DFT results

Ga3AlN4 (Cm) | HSE | unit-cell volume (16 atoms) 189.0 Å³
AlCr4N3 (P6_3/mmc, No. 194) | PET-OMat-S (machine-learned potential) | unit cell volume 160.7 Å³ | number of atoms in the cell 16 | volume per atom 10.04 Å³
ilmenite NaBiO3 (R-3) | r2SCAN+U | volume of the conventional unit cell (hexagonal axes, 30 atoms) 429.6 Å³ | volume per atom 14.32 Å³
Ga2AlB2N5 (R3m) | LAK | conventional cell volume (hexagonal axes, Z = 3) 276.9 Å³
LaBaPSe (R3m, No. 160) | r²SCAN | volume of the conventional unit cell (hexagonal axes) 385.3 Å³ | number of atoms in the cell 12
ZnCdMg2Se4 (P-4m2, No. 115) | MACE-MPA-0 (machine-learned potential) | unit-cell volume 216.0 Å³ | number of formula units Z 1
K2TaSCl5 (I4mm) | r²SCAN | volume of the conventional unit cell 490.8 Å³ | number of atoms in the cell 18
HfTaGaC (R3m) | r²SCAN | cell volume V (hexagonal axes, Z = 3) 180.8 Å³